Rh4FeSc3 (space group P4/mmm) was studied in r2SCAN meta-GGA, where its energy above hull equals 34 meV/atom, its cohesive energy equals 5.64 eV/atom, its states at Fermi level equals 0.32 per eV per atom, its unenhanced Sommerfeld coefficient equals 6.00 mJ/(mol K²) and its density equals 7.94 g/cm³.
Au3Sr (space group Pmmm) was studied in r2SCAN meta-GGA, where its energy above hull equals 54 meV/atom, its cohesive energy equals 3.60 eV/atom, its states at Fermi level equals 0.24 per eV per atom, its unenhanced Sommerfeld coefficient equals 2.28 mJ/(mol K²), its density equals 11.27 g/cm³ and its formation energy with spin-orbit coupling equals -0.576 eV/atom.
Within r2SCAN+rVV10, In2HgCl2 (space group P2_1/m) is found to have an energy above hull of 57 meV/atom, a cohesive energy of 2.49 eV/atom, a states at Fermi level of 0.14 per eV per atom, an unenhanced Sommerfeld coefficient of 1.60 mJ/(mol K²), a density of 5.94 g/cm³ and a formation energy with spin-orbit coupling of -0.748 eV/atom.
Within r2SCAN meta-GGA, GaY4Se3 (space group Pm-3m) is found to have an energy above hull of 4 meV/atom, a cohesive energy of 5.12 eV/atom, a states at Fermi level of 0.27 per eV per atom, an unenhanced Sommerfeld coefficient of 5.12 mJ/(mol K²) and a density of 5.64 g/cm³.
Within r2SCAN meta-GGA, Ag5La4Ba (space group P4/mmm) is found to have an energy above hull of 20 meV/atom, a cohesive energy of 3.46 eV/atom, a states at Fermi level of 0.80 per eV per atom, an unenhanced Sommerfeld coefficient of 18.8 mJ/(mol K²) and a density of 7.09 g/cm³.
Within r2SCAN+rVV10, ordered Ba3GaI1.5Br0.5 (space group C2/m) is found to have an energy above hull of 38 meV/atom, a cohesive energy of 3.39 eV/atom, a states at Fermi level of 0.39 per eV per atom, an unenhanced Sommerfeld coefficient of 5.58 mJ/(mol K²), a density of 4.66 g/cm³ and a formation energy with spin-orbit coupling of -1.274 eV/atom.
Within r2SCAN meta-GGA, Ti2CrIr (space group P4/mmm) is found to have an energy above hull of 33 meV/atom, a cohesive energy of 5.55 eV/atom, a states at Fermi level of 0.46 per eV per atom, an unenhanced Sommerfeld coefficient of 4.36 mJ/(mol K²), a density of 9.80 g/cm³ and a formation energy with spin-orbit coupling of -0.549 eV/atom.
Within r2SCAN meta-GGA, Ag2LaSi2 (space group I4/mmm) is found to have an energy above hull of 0.0 meV/atom, a cohesive energy of 4.29 eV/atom, a states at Fermi level of 0.25 per eV per atom, an unenhanced Sommerfeld coefficient of 2.90 mJ/(mol K²) and a density of 6.90 g/cm³.